DFT results

1. orthorhombic B4Ta3 (Immm): r2SCAN meta-GGA real relative permittivity (n² − k²) at 633 nm -3.0, imaginary relative permittivity (2nk) at 633 nm 19
2. tetragonal Ga2GeTe (I-42d): HSEsol net spin moment 0.00 μ_B/atom